At the r2SCAN meta-GGA level, GaAsO4 (space group C222_1, No. 20) shows a net moment of 0.0 μB per atom.
At the PBEsol+DMFT level, Y2Rh2In (space group Immm, No. 71) shows a largest lasting moment of a d shell in the paramagnet of 0.023 μB, a largest instantaneous moment of a d shell of 1.179 μB and a mass enhancement of the quasiparticles of 1.045.
At the r2SCAN meta-GGA level, Y3O2F5 (space group Pnma, No. 62) shows an electron Frohlich coupling of 3.58, an electron polaron binding of 203 meV, an electron polaron mass of 1.5 m_e, a hole Frohlich coupling of 9.59 and a mean longitudinal polar phonon of 54 meV.
According to r2SCAN + spin-orbit coupling, free holes in rock-salt LuBi (remark: The undoped crystal's own electrons and holes change the coefficient by 10 μV/K or more up to 10²¹ per cm³ at 300 K, up to 10²¹ at 600 K and up to 10²¹ at 900 K, and the second set's often at heavier doping and lower temperature too. Those values, of which some even have their sign reversed, hang on the overlap, and on giving electrons and holes the same relaxation time. r2SCAN can close a real gap. HSE06 gives these bands no gap) has a Seebeck coefficient at 900 K (doping 1e+18 per cm³) of -18 μV/K, a Seebeck coefficient at 900 K (doping 1e+19 per cm³) of -18 μV/K, a Seebeck coefficient at 900 K (doping 1e+20 per cm³) of -17 μV/K and a Seebeck coefficient at 900 K (doping 1e+21 per cm³) of -3 μV/K.
According to DFT (PBEsol), ordered SrSbO2Br0.5Cl0.5 (space group P-1, No. 2) (periodic 2/2 multilayer) has an energy of formation of -2.1 eV per atom.
According to r2SCAN meta-GGA, Co2Al (space group Cmmm) has a unscreened plasma energy of free electrons of 5.34 eV, a least unscreened plasma energy over polarisations of 4.93 eV, a lowest plasmon of 17.91 eV, a plasmonic quality −ε1/ε2 at 633 nm of 0.44, a sunlight absorbed by an opaque piece of 40 % and a daylight through a 10 nm film of 32 %.
According to r2SCAN+rVV10, La2HgS4 (space group C2/m, No. 12) has an electron mass (at 8° from c) of 0.68 m_e, an electron mass (along b) of 1.1 m_e and an electron mass (at 8° from the normal to the bc plane) of 4.9 m_e.
At the r2SCAN meta-GGA level, Au7Ga3 (space group P63mc) shows a nearest neighbours (Au–Ga) of 2.62 Å.
At the r2SCAN meta-GGA level, orthorhombic HoCrO3 shows a volume of 11 Å³ per atom.
According to r2SCAN+rVV10, harmonic, Na2Li2NbO4 (space group P2/c, No. 13) has a lowest optical phonon at Γ (negative if imaginary) by r2SCAN of 48 cm⁻¹, a highest phonon at Γ without the LO shift by r2SCAN of 790 cm⁻¹, a lowest phonon among the waves that double the cell (negative if imaginary) by r2SCAN of 8 cm⁻¹, a most imaginary phonon (negative, or 0 if there is none) by r2SCAN of 0 cm⁻¹, a top of the phonon spectrum by r2SCAN of 790 cm⁻¹ and a mean phonon frequency by r2SCAN of 327 cm⁻¹.
At the r2SCAN meta-GGA level, Sr2Au6GaSi (space group R-3m, No. 166) shows a plasma frequency of 4.58 eV, a rms Fermi velocity of 7.56 ×10⁵ m/s, a resistivity times mean free path of 18.6 ×10⁻¹⁶ Ω m², a lowest plasma frequency of 3.69 eV, a highest plasma frequency of 4.96 eV and a resistivity times mean free path along best axis of 16.3 ×10⁻¹⁶ Ω m².
At the r2SCAN+rVV10 level, I4/mmm Mn2Au(001) on Fm-3m Au(100) shows a work of separation of 3.47 J/m², a shortest distance across of 2.65 Å and a contact potential of -1.27 eV.
According to r2SCAN meta-GGA, Y3Cu2Ga9 (space group Immm) has a states at the Fermi level of 0.37 per eV per atom.
According to r2SCAN+rVV10 with HSE06 band edges, Se-site F (FSe) in α-SnSe (growth conditions giving the lowest defect formation energy) (remark: further charges may be stable) has a formation energy with Fermi level in mid gap of 0.84 eV.
At the DFT (PBEsol) level, a neutral missing Si atom (VSi) in ZnMnSiO5 (space group P-1, No. 2) (supercell size: 32 atoms) (remark: not the ground state) shows a net spin moment of the cell of 8 μB and a largest spin moment on one atom of 1.916 μB.
According to r2SCAN meta-GGA, the Ta2WCo3Ga2As (001) surface (space group C222, No. 21) (treated as non-magnetic) (remark: may be polar) has a surface energy of 2.9 J/m².